At the DFT-HSE06 level, Tl2BaSe2 (R-3m) shows a theoretical lowest direct bandgap of 2.12 eV, a theoretical band gap with SOC of 1.82 eV and a theoretical lowest direct energy gap with spin–orbit effects of 1.82 eV.
According to r2SCAN+rVV10, C16H22N2O5 (P1) has a theoretical lowest direct bandgap of 3.40 eV.